With r2SCAN+rVV10, we obtain for C$_{17}$H$_{20}$AlNS (P$\bar{1}$, no. 2) a heat of formation of -0.06 eV/atom.

With PBEsol+SOC, we obtain for VRe (Pm$\bar{3}$m, no. 221) a heat of formation of -0.34 eV/atom.

Calculations on Li2SOH2 (P1) (P1 order with 58% unlike pairs) with DFT-PBEsol yield a heat of formation of -1.16 eV/atom.

With r2SCAN+D4, we obtain for Sm2Mn3Sb4S12 (C2/m) a heat of formation of -1.06 eV/atom.

With rev-vdW-DF2, we obtain for Li2MgF4 (R-3m) a heat of formation of -3.26 eV/atom.

Calculations on SnWO$_4$ (I4$_1$md, no. 109) with revTPSS (remark: doubtful: it includes the strain energy of another functional's geometry) yield a heat of formation of -1.66 eV/atom. In experiments on SnWO4 (phase not stated), the formation enthalpy is -1163 kJ/mol (298 K).

Calculations on MgZr$_4$N$_6$ (C2/m, no. 12) with hybrid DFT (HSE06) yield a heat of formation of -1.59 eV/atom.

Calculations on PtCrSbO6 (P21) with r2SCAN+U yield a heat of formation of -1.56 eV/atom.

Calculations on LaRuIrAsP (C222, no. 21) with r2SCAN+SOC yield a heat of formation of -0.98 eV/atom.

With DFT-PBEsol, we obtain for CoCu$_8$ (I4/mmm, no. 139) a heat of formation of 0.08 eV/atom.

Calculations on Zr$_6$RuGa$_2$ (P$\bar{6}$2m, no. 189) with WC (remark: doubtful: it includes the strain energy of another functional's geometry) yield a heat of formation of -0.45 eV/atom.

With DFT (r2SCAN), we obtain for VRuRh6 (P4/mmm) a heat of formation of -0.16 eV/atom.